Calculated properties

According to PET-OMat-S (machine-learned potential), NbMoCr2Al2C2 (space group P3m1) (1 + 1 superlattice) has a VRH shear modulus G of 105.8 GPa, a VRH Young's modulus of 261.9 GPa, a highest Γ-point phonon frequency of the simulation cell of 634.1 cm-1, an isotropic Poisson ratio (VRH) of 0.238, a polycrystalline P-wave velocity of 7.131 km s⁻¹ and a polycrystalline transverse sound velocity of 4.180 km s⁻¹.